Calculated properties

Formula, Symmetry, Case, Functional, Remark, Seebeck coefficient at 900 K and a carrier concentration of 1e+18 cm⁻³ [uV/K], Seebeck coefficient at 900 K and a carrier concentration of 1e+19 cm⁻³ [uV/K], Seebeck coefficient at 900 K and a carrier concentration of 1e+20 cm⁻³ [uV/K], Seebeck coefficient at 900 K and a carrier concentration of 1e+21 cm⁻³ [uV/K]
α-thorium(IV) chloride, -, mobile electrons, r2SCAN+SOC, "The electrons are so heavy that they may hop rather than move in bands, which the calculation assumes", -913, -715, -516, -318
A15 Ta3Sb, -, mobile electrons, HSE06+SOC, -, 10, 10, 5, -36
orthorhombic La3NbO7, "Cmcm, No. 63", mobile electrons, r2SCAN+SOC, -, -760, -561, -363, -166
orthorhombic YAlTiO5, "Pbam, No. 55", positive charge carriers (holes), HSE06+SOC, "The holes are so heavy that they may hop rather than move in bands, which the calculation assumes", 867, 669, 471, 274
monoclinic Lu(SeO3)F, "P21/m, No. 11", positive charge carriers (holes), r2SCAN+SOC, -, 792, 594, 395, 197
Cu3Au-type Pt3Pb, -, positive charge carriers (holes), r2SCAN+SOC, "The undoped crystal's own electrons and holes change the coefficient by 10 μV/K or more up to 10²¹ per cm³ at 300 K, up to 10²¹ at 600 K and up to 10²¹ at 900 K, and the second set's often at heavier doping and lower temperature too. Those values hang on the overlap, and on giving electrons and holes the same relaxation time. HSE06 gives these bands no gap", 13, 13, 16, 39
triclinic lithium tantalate, "P-1, No. 2", mobile electrons, r2SCAN+SOC, "The electrons are so heavy that they may hop rather than move in bands, which the calculation assumes", -847, -648, -450, -248
tetragonal AgGa3As2Se2, "P-4m2, No. 115", positive charge carriers (holes), r2SCAN+SOC, "The undoped crystal's own electrons and holes change the coefficient by 10 μV/K or more up to 10¹⁸ per cm³ at 600 K and up to 10¹⁹ at 900 K, and the second set's often at heavier doping and lower temperature too. Those values, of which some even have their sign reversed, hang on the gap, and on giving electrons and holes the same relaxation time. r2SCAN usually makes a gap too narrow. HSE06 gives these bands a gap of 0.87 eV", -156, 262, 311, 142